Crystal, Space group, System, Method, Result, experimental value
SrY₃Te₄, "Pm-3m, no. 221", -, r2SCAN meta-GGA, "optical transmission window width above the lowest-energy plasmon 0.00 eV; spectral width of the hyperbolic region 0.00 eV; CIE 1976 a,b chroma 42; L* 36; a* (redness/greenness) 38; colour coordinate b* -18", -
Sc₃SbO₇, "C222₁, no. 20", -, HSE06 hybrid DFT, computed min. direct gap 5.38 eV; computed E_g (with SOC) 5.22 eV; computed E_g^dir (with SOC) 5.38 eV, -
ZrSn₃SSe₇, "P1, no. 1", "neutral selenium-on-tin antisite defect (Se_Sn) (site 1 of 3), 24-atom simulation cell", r2SCAN+D3(BJ), "avg. 1NN radial relaxation around the defect (+ outward, − inward) -0.021 Å; largest host-atom relaxation distance 0.031 Å", -
Pt₄Cu₃Zn, "I4/mmm, no. 139", -, r2SCAN meta-GGA, real part of the relative permittivity at 633 nm -9.5; imaginary part of the dielectric constant at a wavelength of 633 nm 15, -
Mg₂CdS₃, "Fdd2, no. 43", "sulfur interstitial (Sᵢ), under the most favorable growth conditions for the defect", r2SCAN with HSE06 band edges, formation energy ΔE_f with the Fermi level at the center of the bandgap 1.41 eV, -
SrSn₂Ge₂, "P-3m1, no. 164", -, r2SCAN meta-GGA, average QTAIM atomic volume of Sr 20.7 Å³; average QTAIM atomic volume of Sn 29.9 Å³; average QTAIM atomic volume of Ge 30.1 Å³, -
platinum digermanide, "Fm-3m, no. 225", -, HSE06 hybrid DFT, wavenumber of the lowest-lying optical phonon at the Brillouin zone centre (negative if imaginary) 166.8 cm^-1, -
Ta₂CuCS₂, "P3m1, no. 156", -, TM, E_f -0.8 eV atom⁻¹, -
orthorhombic palladium monosilicide (011) on rhombohedral MgB₉N(10-11), -, -, r2SCAN+rVV10, minimum interfacial distance 1.77 Å; interfacial dipole energy 0.471 eV, -
CuAu₃O₆, "P1, no. 1", "temperature: 900, bands: hse06, carriers: electrons, doping: 19", "AMSET without the carriers' screening of phonons (r2SCAN's bands fitted to HSE06's, with spin-orbit coupling)", "AMSET-calculated electron mobility μ_e at 900 K 5 cm² V⁻¹ s⁻¹; electron mobility μ_e at 900 K along the second-highest-mobility axis (AMSET) 4 cm² V⁻¹ s⁻¹; Fröhlich scattering fraction for electrons in the impurity-free crystal at 900 K 61 %; inverse electron lifetime due to polar phonons in the impurity-free crystal at 900 K 69.4 per ps; AMSET carrier mobility at an n-type doping level of 10¹⁹ cm⁻³ and T = 900 K 4 cm² V⁻¹ s⁻¹; electron conductivity σ_n at 900 K (10¹⁹ electrons/cm³, AMSET) 6 S/cm", -
Rh₂AuSi, "P4/mmm, no. 123", -, r2SCAN meta-GGA, ⟨q_Bader⟩(Rh) -0.51 e; ⟨q_Bader⟩(Au) -0.19 e; ⟨q_Bader⟩(Si) 1.21 e, -
CrB-type ScSi, Cmcm, at 7.5 GPa, HSE06 hybrid DFT, computed band gap E_g 0.0 eV, "ScSi (Cmcm) at ambient pressure: band gap 0 eV (metallic, no gap)"